r2SCAN + SOC gives conduction-band electrons in silver tantalum telluride (Ag₃TaTe₄) [P-43m] (remark: The undoped crystal's own electrons and holes change the coefficient by 10 μV/K or more up to 10¹⁸ per cm³ at 900 K, and the second set's often at heavier doping and lower temperature too. Those values hang on the gap, and on giving electrons and holes the same relaxation time. r2SCAN usually makes a gap too narrow. HSE06 gives these bands a gap of 1.75 eV) a 300 K Seebeck coefficient when doped to 1e+18 carriers per cubic centimeter of -618 uV/K, a 300 K Seebeck coefficient when doped to 1e+19 carriers per cubic centimeter of -420 uV/K, a 300 K Seebeck coefficient when doped to 1e+20 carriers per cubic centimeter of -227 uV/K and a 300 K Seebeck coefficient when doped to 1e+21 carriers per cubic centimeter of -64 uV/K.
HSE06 + SOC predicts that holes in ordered Mg₀.₅Hg₀.₅Se [Pmn2₁] has a 300 K Seebeck coefficient when doped to 1e+18 carriers per cubic centimeter of 443 uV/K, a 300 K Seebeck coefficient when doped to 1e+19 carriers per cubic centimeter of 253 uV/K, a 300 K Seebeck coefficient when doped to 1e+20 carriers per cubic centimeter of 106 uV/K and a 300 K Seebeck coefficient when doped to 1e+21 carriers per cubic centimeter of 37 uV/K.
HSE06 + SOC predicts that holes in yttrium aluminum carbide (Y₃AlC₃) [Pmma] has a 300 K Seebeck coefficient when doped to 1e+18 carriers per cubic centimeter of 0 uV/K, a 300 K Seebeck coefficient when doped to 1e+19 carriers per cubic centimeter of 0 uV/K, a 300 K Seebeck coefficient when doped to 1e+20 carriers per cubic centimeter of 0 uV/K and a 300 K Seebeck coefficient when doped to 1e+21 carriers per cubic centimeter of -2 uV/K.
r2SCAN + SOC gives conduction-band electrons in beta-GeS₂ a 300 K Seebeck coefficient when doped to 1e+18 carriers per cubic centimeter of -551 uV/K, a 300 K Seebeck coefficient when doped to 1e+19 carriers per cubic centimeter of -354 uV/K, a 300 K Seebeck coefficient when doped to 1e+20 carriers per cubic centimeter of -163 uV/K and a 300 K Seebeck coefficient when doped to 1e+21 carriers per cubic centimeter of -9 uV/K.
HSE06 + SOC gives electrons in Na2OsO4 [P-62m] (remark: The electrons are so heavy that they may hop rather than move in bands, which the calculation assumes) a 300 K Seebeck coefficient when doped to 1e+18 carriers per cubic centimeter of -777 uV/K, a 300 K Seebeck coefficient when doped to 1e+19 carriers per cubic centimeter of -578 uV/K, a 300 K Seebeck coefficient when doped to 1e+20 carriers per cubic centimeter of -380 uV/K and a 300 K Seebeck coefficient when doped to 1e+21 carriers per cubic centimeter of -182 uV/K.
r2SCAN + SOC gives holes in rubidium platinum iodide (Rb₂PtI₆) [Fm-3m] (remark: The undoped crystal's own electrons and holes change the coefficient by 10 μV/K or more up to 10¹⁹ per cm³ at 600 K and up to 10²⁰ at 900 K, and the second set's often at heavier doping and lower temperature too. Those values, of which some even have their sign reversed, hang on the gap, and on giving electrons and holes the same relaxation time. r2SCAN usually makes a gap too narrow. HSE06 gives these bands a gap of 0.91 eV) a 300 K Seebeck coefficient when doped to 1e+18 carriers per cubic centimeter of 565 uV/K, a 300 K Seebeck coefficient when doped to 1e+19 carriers per cubic centimeter of 369 uV/K, a 300 K Seebeck coefficient when doped to 1e+20 carriers per cubic centimeter of 187 uV/K and a 300 K Seebeck coefficient when doped to 1e+21 carriers per cubic centimeter of 72 uV/K.
r2SCAN + SOC gives conduction-band electrons in ordered Hf₀.₂₅Zr₀.₇₅O₂ [I-42m] a 300 K Seebeck coefficient when doped to 1e+18 carriers per cubic centimeter of -496 uV/K, a 300 K Seebeck coefficient when doped to 1e+19 carriers per cubic centimeter of -300 uV/K, a 300 K Seebeck coefficient when doped to 1e+20 carriers per cubic centimeter of -126 uV/K and a 300 K Seebeck coefficient when doped to 1e+21 carriers per cubic centimeter of -60 uV/K.
HSE06 + SOC gives conduction-band electrons in O₈P₂SrTi [C2/c] a 300 K Seebeck coefficient when doped to 1e+18 carriers per cubic centimeter of -749 uV/K, a 300 K Seebeck coefficient when doped to 1e+19 carriers per cubic centimeter of -550 uV/K, a 300 K Seebeck coefficient when doped to 1e+20 carriers per cubic centimeter of -352 uV/K and a 300 K Seebeck coefficient when doped to 1e+21 carriers per cubic centimeter of -152 uV/K.
r2SCAN + SOC predicts that holes in silver titanium oxide (Ag₂TiO₃) [C2/c] has a 300 K Seebeck coefficient when doped to 1e+18 carriers per cubic centimeter of 705 uV/K, a 300 K Seebeck coefficient when doped to 1e+19 carriers per cubic centimeter of 507 uV/K, a 300 K Seebeck coefficient when doped to 1e+20 carriers per cubic centimeter of 312 uV/K and a 300 K Seebeck coefficient when doped to 1e+21 carriers per cubic centimeter of 143 uV/K.
r2SCAN + SOC gives holes in ordered Cd₀.₇₅Zn₀.₂₅Se [P-43m] a 300 K Seebeck coefficient when doped to 1e+18 carriers per cubic centimeter of 519 uV/K, a 300 K Seebeck coefficient when doped to 1e+19 carriers per cubic centimeter of 323 uV/K, a 300 K Seebeck coefficient when doped to 1e+20 carriers per cubic centimeter of 146 uV/K and a 300 K Seebeck coefficient when doped to 1e+21 carriers per cubic centimeter of 49 uV/K.
HSE06 + SOC gives holes in Ca₂O₂Sb₂Se₃ [C2/m] a 300 K Seebeck coefficient when doped to 1e+18 carriers per cubic centimeter of 369 uV/K, a 300 K Seebeck coefficient when doped to 1e+19 carriers per cubic centimeter of 182 uV/K and a 300 K Seebeck coefficient when doped to 1e+20 carriers per cubic centimeter of 56 uV/K.
r2SCAN + SOC predicts that holes in strontium bismuth vanadium oxide (SrBiVO₅) [P-1] has a 300 K Seebeck coefficient when doped to 1e+18 carriers per cubic centimeter of 640 uV/K, a 300 K Seebeck coefficient when doped to 1e+19 carriers per cubic centimeter of 443 uV/K, a 300 K Seebeck coefficient when doped to 1e+20 carriers per cubic centimeter of 250 uV/K and a 300 K Seebeck coefficient when doped to 1e+21 carriers per cubic centimeter of 92 uV/K.
HSE06 + SOC predicts that conduction-band electrons in CsO₁₂P₃Th₂ [C2/c] (remark: The electrons are so heavy that they may hop rather than move in bands, which the calculation assumes) has a 300 K Seebeck coefficient when doped to 1e+18 carriers per cubic centimeter of -797 uV/K, a 300 K Seebeck coefficient when doped to 1e+19 carriers per cubic centimeter of -598 uV/K, a 300 K Seebeck coefficient when doped to 1e+20 carriers per cubic centimeter of -400 uV/K and a 300 K Seebeck coefficient when doped to 1e+21 carriers per cubic centimeter of -200 uV/K.
r2SCAN + SOC predicts that holes in thallium lead molybdenum oxide (Tl₂PbMo₂O₈) [R-3m] has a 300 K Seebeck coefficient when doped to 1e+18 carriers per cubic centimeter of 732 uV/K, a 300 K Seebeck coefficient when doped to 1e+19 carriers per cubic centimeter of 534 uV/K, a 300 K Seebeck coefficient when doped to 1e+20 carriers per cubic centimeter of 338 uV/K and a 300 K Seebeck coefficient when doped to 1e+21 carriers per cubic centimeter of 150 uV/K.
r2SCAN + SOC gives holes in thallium scandium selenide (TlScSe₂) [R-3m] (remark: The undoped crystal's own electrons and holes change the coefficient by 10 μV/K or more up to 10¹⁸ per cm³ at 900 K, and the second set's often at heavier doping and lower temperature too. Those values hang on the gap, and on giving electrons and holes the same relaxation time. r2SCAN usually makes a gap too narrow. HSE06 gives these bands a gap of 0.88 eV) a 300 K Seebeck coefficient when doped to 1e+18 carriers per cubic centimeter of 340 uV/K, a 300 K Seebeck coefficient when doped to 1e+19 carriers per cubic centimeter of 157 uV/K and a 300 K Seebeck coefficient when doped to 1e+20 carriers per cubic centimeter of 45 uV/K.
r2SCAN + SOC predicts that holes in behierite (BO₄Ta) has a 300 K Seebeck coefficient when doped to 1e+18 carriers per cubic centimeter of 635 uV/K, a 300 K Seebeck coefficient when doped to 1e+19 carriers per cubic centimeter of 437 uV/K, a 300 K Seebeck coefficient when doped to 1e+20 carriers per cubic centimeter of 242 uV/K and a 300 K Seebeck coefficient when doped to 1e+21 carriers per cubic centimeter of 77 uV/K.
r2SCAN + SOC predicts that holes in WOCl4 [I4] (remark: The holes are so heavy that they may hop rather than move in bands, which the calculation assumes) has a 300 K Seebeck coefficient when doped to 1e+18 carriers per cubic centimeter of 805 uV/K, a 300 K Seebeck coefficient when doped to 1e+19 carriers per cubic centimeter of 607 uV/K, a 300 K Seebeck coefficient when doped to 1e+20 carriers per cubic centimeter of 409 uV/K and a 300 K Seebeck coefficient when doped to 1e+21 carriers per cubic centimeter of 209 uV/K.
r2SCAN + SOC gives conduction-band electrons in samarium rhodium carbide (SmRh₃C) [Pm-3m] (remark: The undoped crystal's own electrons and holes change the coefficient by 10 μV/K or more up to 10²¹ per cm³ at 300 K, up to 10²¹ at 600 K and up to 10²¹ at 900 K, and the second set's often at heavier doping and lower temperature too. Those values hang on the overlap, and on giving electrons and holes the same relaxation time. r2SCAN can close a real gap. In the DFT code and without spin-orbit coupling, HSE06 gives these bands no gap) a 300 K Seebeck coefficient when doped to 1e+18 carriers per cubic centimeter of -8 uV/K, a 300 K Seebeck coefficient when doped to 1e+19 carriers per cubic centimeter of -8 uV/K, a 300 K Seebeck coefficient when doped to 1e+20 carriers per cubic centimeter of -8 uV/K and a 300 K Seebeck coefficient when doped to 1e+21 carriers per cubic centimeter of -8 uV/K.
HSE06 + SOC gives holes in Ag₂SeTe₃Y₂ [Cm] a 300 K Seebeck coefficient when doped to 1e+18 carriers per cubic centimeter of 360 uV/K, a 300 K Seebeck coefficient when doped to 1e+19 carriers per cubic centimeter of 176 uV/K and a 300 K Seebeck coefficient when doped to 1e+20 carriers per cubic centimeter of 58 uV/K.
HSE06 + SOC predicts that electrons in MgGa2GeN4 [I-42m] has a 300 K Seebeck coefficient when doped to 1e+18 carriers per cubic centimeter of -301 uV/K, a 300 K Seebeck coefficient when doped to 1e+19 carriers per cubic centimeter of -126 uV/K and a 300 K Seebeck coefficient when doped to 1e+20 carriers per cubic centimeter of -33 uV/K.
HSE06 + SOC gives conduction-band electrons in ordered Mg₀.₂Cd₀.₈Se [R3m] a 300 K Seebeck coefficient when doped to 1e+18 carriers per cubic centimeter of -238 uV/K, a 300 K Seebeck coefficient when doped to 1e+19 carriers per cubic centimeter of -85 uV/K and a 300 K Seebeck coefficient when doped to 1e+20 carriers per cubic centimeter of -21 uV/K.
HSE06 + SOC predicts that conduction-band electrons in magnesium molybdenum oxide (MgMoO₄) [I4₁/amd] has a 300 K Seebeck coefficient when doped to 1e+18 carriers per cubic centimeter of -554 uV/K, a 300 K Seebeck coefficient when doped to 1e+19 carriers per cubic centimeter of -358 uV/K, a 300 K Seebeck coefficient when doped to 1e+20 carriers per cubic centimeter of -174 uV/K and a 300 K Seebeck coefficient when doped to 1e+21 carriers per cubic centimeter of -78 uV/K.
r2SCAN + SOC gives conduction-band electrons in calcium molybdenum nitride (Ca₅Mo₂N₇) [P-1] a 300 K Seebeck coefficient when doped to 1e+18 carriers per cubic centimeter of -624 uV/K, a 300 K Seebeck coefficient when doped to 1e+19 carriers per cubic centimeter of -426 uV/K, a 300 K Seebeck coefficient when doped to 1e+20 carriers per cubic centimeter of -234 uV/K and a 300 K Seebeck coefficient when doped to 1e+21 carriers per cubic centimeter of -67 uV/K.
r2SCAN + SOC gives electrons in SrCuScSeS2 [Cmcm] (remark: The undoped crystal's own electrons and holes change the coefficient by 10 μV/K or more up to 10¹⁸ per cm³ at 900 K, and the second set's often at heavier doping and lower temperature too. Those values hang on the gap, and on giving electrons and holes the same relaxation time. r2SCAN usually makes a gap too narrow. HSE06 gives these bands a gap of 1.68 eV) a 300 K Seebeck coefficient when doped to 1e+18 carriers per cubic centimeter of -501 uV/K, a 300 K Seebeck coefficient when doped to 1e+19 carriers per cubic centimeter of -306 uV/K, a 300 K Seebeck coefficient when doped to 1e+20 carriers per cubic centimeter of -132 uV/K and a 300 K Seebeck coefficient when doped to 1e+21 carriers per cubic centimeter of -41 uV/K.
r2SCAN + SOC gives conduction-band electrons in olivine-type GeLiO₄Sc a 300 K Seebeck coefficient when doped to 1e+18 carriers per cubic centimeter of -434 uV/K, a 300 K Seebeck coefficient when doped to 1e+19 carriers per cubic centimeter of -242 uV/K, a 300 K Seebeck coefficient when doped to 1e+20 carriers per cubic centimeter of -86 uV/K and a 300 K Seebeck coefficient when doped to 1e+21 carriers per cubic centimeter of -33 uV/K.
r2SCAN + SOC predicts that conduction-band electrons in strontium tin selenide (Sr₃SnSe₄) [P4/mmm] (remark: The undoped crystal's own electrons and holes change the coefficient by 10 μV/K or more up to 10¹⁸ per cm³ at 900 K, and the second set's often at heavier doping and lower temperature too. Those values hang on the gap, and on giving electrons and holes the same relaxation time. r2SCAN usually makes a gap too narrow. HSE06 gives these bands a gap of 0.96 eV) has a 300 K Seebeck coefficient when doped to 1e+18 carriers per cubic centimeter of -417 uV/K, a 300 K Seebeck coefficient when doped to 1e+19 carriers per cubic centimeter of -221 uV/K and a 300 K Seebeck coefficient when doped to 1e+20 carriers per cubic centimeter of -55 uV/K.
HSE06 + SOC predicts that conduction-band electrons in silver selenide (Ag₂Se) [Pnma] has a 300 K Seebeck coefficient when doped to 1e+18 carriers per cubic centimeter of -372 uV/K, a 300 K Seebeck coefficient when doped to 1e+19 carriers per cubic centimeter of -184 uV/K and a 300 K Seebeck coefficient when doped to 1e+20 carriers per cubic centimeter of -45 uV/K.
HSE06 + SOC predicts that holes in calcium niobium oxide (Ca₂Nb₂O₇) [Fd-3m] has a 300 K Seebeck coefficient when doped to 1e+18 carriers per cubic centimeter of 691 uV/K, a 300 K Seebeck coefficient when doped to 1e+19 carriers per cubic centimeter of 493 uV/K, a 300 K Seebeck coefficient when doped to 1e+20 carriers per cubic centimeter of 299 uV/K and a 300 K Seebeck coefficient when doped to 1e+21 carriers per cubic centimeter of 129 uV/K.
r2SCAN + SOC gives conduction-band electrons in thallium indium fluoride (TlIn₃F₁₀) [Pmma] a 300 K Seebeck coefficient when doped to 1e+18 carriers per cubic centimeter of -537 uV/K, a 300 K Seebeck coefficient when doped to 1e+19 carriers per cubic centimeter of -340 uV/K, a 300 K Seebeck coefficient when doped to 1e+20 carriers per cubic centimeter of -159 uV/K and a 300 K Seebeck coefficient when doped to 1e+21 carriers per cubic centimeter of -35 uV/K.
HSE06 + SOC gives conduction-band electrons in FO₄VZr [C2/m] a 300 K Seebeck coefficient when doped to 1e+18 carriers per cubic centimeter of -558 uV/K, a 300 K Seebeck coefficient when doped to 1e+19 carriers per cubic centimeter of -361 uV/K, a 300 K Seebeck coefficient when doped to 1e+20 carriers per cubic centimeter of -175 uV/K and a 300 K Seebeck coefficient when doped to 1e+21 carriers per cubic centimeter of -50 uV/K.
r2SCAN + SOC gives conduction-band electrons in cadmium beryllium telluride (CdBe₄Te₅) [I-4m2] a 300 K Seebeck coefficient when doped to 1e+18 carriers per cubic centimeter of -458 uV/K, a 300 K Seebeck coefficient when doped to 1e+19 carriers per cubic centimeter of -266 uV/K, a 300 K Seebeck coefficient when doped to 1e+20 carriers per cubic centimeter of -137 uV/K and a 300 K Seebeck coefficient when doped to 1e+21 carriers per cubic centimeter of -45 uV/K.
HSE06 + SOC gives conduction-band electrons in beta-C₂CdO₄ a 300 K Seebeck coefficient when doped to 1e+18 carriers per cubic centimeter of -740 uV/K, a 300 K Seebeck coefficient when doped to 1e+19 carriers per cubic centimeter of -541 uV/K, a 300 K Seebeck coefficient when doped to 1e+20 carriers per cubic centimeter of -344 uV/K and a 300 K Seebeck coefficient when doped to 1e+21 carriers per cubic centimeter of -158 uV/K.